* MgMn2Si4O12 (space group C2): r2SCAN+U and HSE06 highest longitudinal-optic (LO) polar mode frequency 1188 cm^-1
* Sr2VWO6 (space group C2/m): r2SCAN+U and HSE06 highest longitudinal-optic (LO) polar mode frequency 775 cm^-1
* Magnéli phase V3O5 (space group P2/c): r2SCAN+U and PBEsol+U highest longitudinal-optic (LO) polar mode frequency 740 cm^-1
* SrBi2O6 (space group P6_3/mcm): r²SCAN highest longitudinal-optic (LO) polar mode frequency 586 cm^-1
* La3Ge6N11 (space group P4bm): r²SCAN highest longitudinal-optic (LO) polar mode frequency 1008 cm^-1
* LaSe2F (space group P-1): r²SCAN highest longitudinal-optic (LO) polar mode frequency 357 cm^-1
* Ca2ZrVO6 (space group P2_1/c): r2SCAN+U and HSE06 highest longitudinal-optic (LO) polar mode frequency 787 cm^-1
* La3OsO7 (space group Cmcm): r2SCAN and HSE06 highest longitudinal-optic (LO) polar mode frequency 693 cm^-1
* BaO (space group P63/mmc): r²SCAN highest longitudinal-optic (LO) polar mode frequency 417 cm^-1 [experiment: BaO (cubic, Fm-3m): zone-centre LO phonon 425 cm⁻¹]
* double perovskite Ba2InNbO6: r²SCAN highest longitudinal-optic (LO) polar mode frequency 712 cm^-1
* C6H26As2Mn3N8S6 (space group P-1): r2SCAN+rVV10 and HSE06 highest longitudinal-optic (LO) polar mode frequency 3458 cm^-1
* AgCd2AlS4 (space group I-42m): r²SCAN highest longitudinal-optic (LO) polar mode frequency 459 cm^-1
* ZnNiMnO4 (space group P4_122): r2SCAN+U and HSE06 highest longitudinal-optic (LO) polar mode frequency 707 cm^-1
* Cd3BeO4 (space group Pmn2_1): r²SCAN highest longitudinal-optic (LO) polar mode frequency 763 cm^-1
* Rb2HgSnTe4 (space group I-42m): r2SCAN and r2SCAN+rVV10 highest longitudinal-optic (LO) polar mode frequency 196 cm^-1
* 2H-LaBr2 (space group P6_3/mmc): r2SCAN+rVV10 and HSE06 highest longitudinal-optic (LO) polar mode frequency 196 cm^-1
* SrZnPF (space group P4/nmm): r²SCAN highest longitudinal-optic (LO) polar mode frequency 387 cm^-1
* CaGe2VO7 (space group C2): r2SCAN+U and HSE06 highest longitudinal-optic (LO) polar mode frequency 907 cm^-1
* Li2Si2O5 (space group Pbcn): r²SCAN highest longitudinal-optic (LO) polar mode frequency 1272 cm^-1
* B-type AlP3O9: r²SCAN highest longitudinal-optic (LO) polar mode frequency 1366 cm^-1
* PbAl2Si2O8 (space group C2/c): r²SCAN highest longitudinal-optic (LO) polar mode frequency 1151 cm^-1
* RbCuO2 (space group Cmcm): r²SCAN highest longitudinal-optic (LO) polar mode frequency 719 cm^-1
* BaCa3Te4 (space group P6_3/mmc): r2SCAN and r2SCAN+rVV10 highest longitudinal-optic (LO) polar mode frequency 219 cm^-1
* SrAg2ZnF8 (space group P-1): r2SCAN and HSE06 highest longitudinal-optic (LO) polar mode frequency 519 cm^-1
* FeB2O4 (space group P-1): r2SCAN+U and HSE06 highest longitudinal-optic (LO) polar mode frequency 1246 cm^-1
* Rh2O3(II)-type Ga2O3: r²SCAN highest longitudinal-optic (LO) polar mode frequency 708 cm^-1
* MgGa2GeN4 (space group I-42m): r²SCAN highest longitudinal-optic (LO) polar mode frequency 787 cm^-1
* RbGdTe4 (space group P4/nbm): r2SCAN+rVV10 and PBEsol highest longitudinal-optic (LO) polar mode frequency 169 cm^-1
* Tl3PO4 (space group P6_3): r²SCAN highest longitudinal-optic (LO) polar mode frequency 1027 cm^-1
* Lu2Ge2O7 (space group P41212): r²SCAN highest longitudinal-optic (LO) polar mode frequency 912 cm^-1
* BaZnTe2O7 (space group Ama2): r²SCAN highest longitudinal-optic (LO) polar mode frequency 797 cm^-1
* SiOF2 (space group Pbcm): r2SCAN and r2SCAN+rVV10 highest longitudinal-optic (LO) polar mode frequency 1290 cm^-1